First-principles data

crystal & space group & system & method & result \\
\hline
MgMo2O4 & Fd-3m & neutral Mo vacancy & r2SCAN+U & change in net spin moment caused by a single vacancy 0.00 μ_B \\
ordered GaSe0.5S0.5 & No. 160 & +1% biaxial strain in the (0001) plane & PET-OMAD-S+D3(BJ) (machine-learned potential) & E_strain 1.667 meV/atom; average in-plane normal stress (+ tensile, − compressive) 1.256 GPa \\